Calculated properties

We ran DFT-PBE on hexagonal FeCo (P$\bar{6}$m2) (remark: another spin order may be lower) and found that its total spin moment per formula unit is 4.11 μB.

When orthorhombic HfCrCN (Imma) is calculated with GAM (remark: another spin order may be lower), the magnetic moment per formula unit is 2.69 μB.

When YRh6As4 (P-6m2) is calculated with DFT-r2SCAN, the net moment is 0.00 μB/formula unit.

When A15 V3Ga (Pm-3n) is calculated with DFT-PBEsol (remark: the magnetic order is undecided), the total spin moment is 0.30 μB/formula unit.

We ran r²SCAN+rVV10 on KBa2NPo (Cmcm) and found that its total spin moment per formula unit is 0.00 μB.

When rhombohedral TiSnB$_2$O$_6$ (R$\bar{3}$) is calculated with r²SCAN+rVV10, the total magnetic moment per formula unit is 0.00 μB.

When monoclinic GaInMo$_2$O$_6$ (Pm) is calculated with DFT-r2SCAN (remark: another spin order may be lower), the net magnetic moment per formula unit is 4.0 μB.

When CaCoAgSi2 (I-4m2) is calculated with DFT-r2SCAN (remark: another spin order may be lower), the total spin moment per formula unit is 1.48 μB.

We ran DFT-PBEsol on orthorhombic Eu$_2$SeS$_3$ (Imm2) (remark: another spin order may be lower) and found that its magnetic moment is 12.0 μB per formula unit.

We ran DFT-r2SCAN on monoclinic Ir$_3$Ni$_7$ (C2/m) and found that its net moment is 8.06 μB per formula unit.

We ran DFT-PBE on delafossite CuPrO$_2$ (remark: other calculations of this phase find no net moment) and found that its magnetic moment is 2.0 μB/formula unit.

When Na2MgSnTe4 (I222) is calculated with r²SCAN+rVV10, the net moment is 0.00 μB/formula unit.

We ran DFT-PBEsol on Sb2Se2S (P21/m) and found that its magnetic moment is 0.00 μB/formula unit.

We ran DFT-r2SCAN on orthorhombic Pd$_4$PtCo$_4$Fe$_3$ (Pmm2) (remark: another spin order may be lower) and found that its net moment is 18.40 μB/formula unit.

We ran DFT-r2SCAN on orthorhombic NiCoSi$_2$ (Pmm2) and found that its total spin moment is 0.47 μB per formula unit.

We ran r²SCAN+U on monoclinic Os$_3$Mn$_2$La$_3$O$_{14}$ (C2) and found that its total magnetic moment is 0.00 μB per formula unit.